DFT results

compound	symmetry	method	result
SnSi₁₅	F4̄3m	r2SCAN meta-GGA	unit-cell volume 1341 Å³; number of formula units Z 4
CaMgS2	Cmcm	DFT-LDA	conventional cell volume (Z = 4) 337.1 Å³